formula; space group; system; method; remark; cleavage energy [J/m²]
In2PBr; Pmn2_1; atomically thin sheet, 2 layers; PBE+D3(BJ); -; 0.2
ordered HfTe1.5S1.5; Pm; atomically thin sheet, 3 layers; PBE+D3(BJ); doubtful; 0.3
NbNBr; P3m1; atomically thin sheet, 3 layers; PBE+D3(BJ); -; 0.5
SnPt2SSe5; Cm; atomically thin sheet, 2 layers; PBE+D3(BJ); -; 0.5
graphite (C); P6_3/mmc; atomically thin sheet, 2 layers; rev-vdW-DF2; -; 0.4
ScGaS3; P3m1; atomically thin sheet, 2 layers; PET-OMat-S+D3(BJ) (machine-learned potential); -; 0.5
SbOBr; P4/nmm; sheet, 1 layer; PBE+D3(BJ); -; 0.3
TaSnS4; P2/m; atomically thin sheet, 2 layers; optB88-vdW; -; 0.5